DFT results

- Cu2TeS3 in Cc: r2SCAN (remark: signs depend on the cell's orientation) piezoelectric charge coefficient d31 -1.3 pC/N, piezoelectric charge coefficient d32 0.9 pC/N, piezoelectric charge coefficient d33 10.3 pC/N, piezoelectric charge coefficient d35 29.4 pC/N
- Ga4AsP3 in P-43m: r2SCAN (remark: signs depend on the cell's orientation) piezoelectric charge coefficient d14 2.4 pC/N
- Al8SiO14 in Pmc21: r2SCAN (remark: signs depend on the cell's orientation) piezoelectric charge coefficient d15 -2.4 pC/N, piezoelectric charge coefficient d24 1.4 pC/N, piezoelectric charge coefficient d31 -0.4 pC/N, piezoelectric charge coefficient d32 0.2 pC/N, piezoelectric charge coefficient d33 0.0 pC/N
- Zn2Cd2TeSe3 in C2: r2SCAN+rVV10 and r2SCAN (remark: signs depend on the cell's orientation) piezoelectric charge coefficient d34 -3.2 pC/N, piezoelectric charge coefficient d36 -2.5 pC/N
- InMg2AgSe4 in Cm: r2SCAN+rVV10 and r2SCAN (remark: signs depend on the cell's orientation) piezoelectric charge coefficient d31 8.7 pC/N, piezoelectric charge coefficient d32 -1.7 pC/N, piezoelectric charge coefficient d33 -4.0 pC/N, piezoelectric charge coefficient d35 1.3 pC/N
- SnZn2GeN4 in Pmn21: r2SCAN (remark: signs depend on the cell's orientation) piezoelectric charge coefficient d15 -4.8 pC/N, piezoelectric charge coefficient d24 -5.0 pC/N, piezoelectric charge coefficient d31 -1.8 pC/N, piezoelectric charge coefficient d32 -2.2 pC/N, piezoelectric charge coefficient d33 3.6 pC/N
- VTaCu6Se8 in P-4m2: r2SCAN (remark: signs depend on the cell's orientation) piezoelectric charge coefficient d15 -5.9 pC/N, piezoelectric charge coefficient d31 -3.0 pC/N
- Lu5Y11O24 in P1: r2SCAN (remark: signs depend on the cell's orientation) piezoelectric charge coefficient d21 0.0 pC/N, piezoelectric charge coefficient d22 0.1 pC/N, piezoelectric charge coefficient d23 0.0 pC/N, piezoelectric charge coefficient d24 -0.1 pC/N, piezoelectric charge coefficient d25 -0.1 pC/N, piezoelectric charge coefficient d26 0.0 pC/N
- hexagonal lithium manganese borate: r2SCAN+U and HSE06 (remark: signs depend on the cell's orientation) piezoelectric charge coefficient d11 0.0 pC/N, piezoelectric charge coefficient d22 3.3 pC/N
- SnMg2GeP4 in I-4: r2SCAN (remark: signs depend on the cell's orientation) piezoelectric charge coefficient d14 2.6 pC/N, piezoelectric charge coefficient d15 0.4 pC/N, piezoelectric charge coefficient d31 -0.2 pC/N, piezoelectric charge coefficient d36 3.7 pC/N
- LaYO4 in Cm: r2SCAN (remark: signs depend on the cell's orientation) piezoelectric charge coefficient d31 0.6 pC/N, piezoelectric charge coefficient d32 1.0 pC/N, piezoelectric charge coefficient d33 -1.5 pC/N, piezoelectric charge coefficient d35 -1.4 pC/N
- SrGa2O4 in P21: r2SCAN (remark: signs depend on the cell's orientation) piezoelectric charge coefficient d14 -3.7 pC/N, piezoelectric charge coefficient d16 -3.1 pC/N, piezoelectric charge coefficient d21 7.0 pC/N, piezoelectric charge coefficient d22 -12.3 pC/N, piezoelectric charge coefficient d23 -2.0 pC/N, piezoelectric charge coefficient d25 -4.4 pC/N
- In2ZnTeSe3 in P1: r2SCAN+rVV10 and r2SCAN (remark: signs depend on the cell's orientation) piezoelectric charge coefficient d21 0.1 pC/N, piezoelectric charge coefficient d22 0.8 pC/N, piezoelectric charge coefficient d23 -0.9 pC/N, piezoelectric charge coefficient d24 -3.4 pC/N, piezoelectric charge coefficient d25 -6.6 pC/N, piezoelectric charge coefficient d26 0.7 pC/N
- alpha-cadmium diphosphide: r2SCAN (remark: signs depend on the cell's orientation) piezoelectric charge coefficient d15 -0.4 pC/N, piezoelectric charge coefficient d24 1.3 pC/N, piezoelectric charge coefficient d31 -1.0 pC/N, piezoelectric charge coefficient d32 -0.1 pC/N, piezoelectric charge coefficient d33 0.5 pC/N